Computed values

GaAl4P4As (space group I-4) by MACE-MPA-0 (machine-learned potential) => E_form -0.56 eV atom⁻¹
W2GaC (space group R3m) by RPA@r2SCAN => E_form 0.06 eV atom⁻¹
SnSi3CGe3 (space group P3m1) by r²SCAN => E_form 0.21 eV atom⁻¹
TaW2NbP4 (space group P-6m2) by mBEEF => E_form -0.62 eV atom⁻¹